Computed values

rhombohedral CdCoTe2 [R3m]; DFT (LDA) (remark: not the ground state); volume of the unit cell (hexagonal axes, Z = 3) 329.8 Å³
HfZr3Al2C2 [P3m1]; DFT (LDA); conventional cell volume 132.4 Å³; number of atoms in the cell 8
orthorhombic KAuS [Pnma]; r2SCAN+SOC; unit cell volume (12 atoms) 371.3 Å³; volume per atom 30.94 Å³
orthorhombic Mg2Cd2STe3 [Pmm2]; r2SCAN+D4+SOC; unit cell volume 249.3 Å³; number of formula units Z 1; volume per atom 31.16 Å³
orthorhombic Cd4Sn4Se7Te [Pmm2]; PET-OMat-S (machine-learned potential); volume of the conventional unit cell 517.4 Å³; number of atoms in the cell 16
SnCdS2 [P-3m1]; DFT-r2SCAN; volume of the conventional unit cell (Z = 1) 91.27 Å³
LiGeBiTe3 [P3m1]; MS2; unit cell volume (6 atoms) 165.8 Å³; volume per atom 27.63 Å³
monoclinic V2MoO8 [P21/m]; r2SCAN+U; unit cell volume (22 atoms) 292.8 Å³
monoclinic InAl2NSb2 [Cm]; DFT-PBEsol; cell volume V 266.3 Å³; number of formula units Z 2
monoclinic Sr2Mg2SiSn [P21/m]; DFT-PBEsol; conventional cell volume 327.3 Å³; number of formula units Z 2; volume per atom 27.28 Å³
TlMoCl3 [P21/m]; r2SCAN+U+rVV10; unit-cell volume (Z = 2) 274.7 Å³
Hf7TiC5 [Cm]; DFT-PBEsol; unit cell volume (Z = 2) 379.1 Å³; volume per atom 14.58 Å³
low cristobalite (SiO2); rev-vdW-DF2; volume of the unit cell (Z = 4) 162.4 Å³
orthorhombic AuGe2SiP4 [Fmm2]; DFT-PBEsol; unit-cell volume (Z = 4) 642.4 Å³; volume per atom 20.07 Å³
tetragonal VTaO4 [P-4m2]; DFT-PBE; cell volume V 61.31 Å³; number of atoms in the cell 6; volume per atom 10.22 Å³
triclinic In4Bi3SbS4 [P1]; HSE06+D3(BJ) (remark: doubtful: it relaxed to a cell whose proportions differ from the given one's by over 8%); unit-cell volume (Z = 1) 327.0 Å³
tetragonal CaSc2Ru [P4/mmm]; DFT-r2SCAN; unit cell volume (4 atoms) 96.23 Å³; volume per atom 24.06 Å³
tetragonal MgNi8 [I4/mmm]; DFT-r2SCAN; cell volume 198.9 Å³; number of atoms in the cell 18
cubic Ba2ZrSnO6 [Fm-3m]; DFT-PBE; unit cell volume (Z = 4) 594.0 Å³; volume per atom 14.85 Å³
rhombohedral ZnHg6Te7 [R3m]; AM05; unit-cell volume (hexagonal axes) 1443 Å³; number of atoms in the cell 42
orthorhombic Ra3ThTe7 [Imm2]; r2SCAN+rVV10; volume of the unit cell (Z = 2) 885.5 Å³
monoclinic WTa2Al8 [C2/m]; DFT-PBEsol; volume of the unit cell (22 atoms) 341.4 Å³
orthorhombic Al5N3O3 [Pmm2]; DFT-r2SCAN; unit-cell volume (11 atoms) 124.1 Å³
orthorhombic Sr2TlSi2 [Cmmm]; DFT-r2SCAN; unit cell volume 280.3 Å³; number of formula units Z 2; volume per atom 28.03 Å³
triclinic LaTmCu2W4O16 [P1]; DFT-HSE06; unit cell volume 312.5 Å³; number of formula units Z 1; volume per atom 13.02 Å³
SrPtPdGa2 [I-4m2]; SOGGA; cell volume (Z = 2) 190.5 Å³
andalusite-type Al2GeO5; DFT-r2SCAN; unit-cell volume 361.6 Å³; number of formula units Z 4
monoclinic W3MoS2O6 [Cm]; PET-MAD-S 1.6+D3(BJ) (machine-learned potential); unit cell volume 318.7 Å³; number of formula units Z 2; volume per atom 13.28 Å³
CsTaSeS2 [Cmc21]; r2SCAN+rVV10; unit cell volume (Z = 4) 568.2 Å³
cubic CrMn2 [Fd-3m]; vdW-DF3-opt1; volume of the conventional unit cell (24 atoms) 262.3 Å³
covellite CuS [P63/mmc]; r2SCANh; volume of the conventional unit cell 201.7 Å³; number of formula units Z 6
Zr3TiSb2 [Immm]; DFT-r2SCAN; unit cell volume 260.5 Å³; number of atoms in the cell 12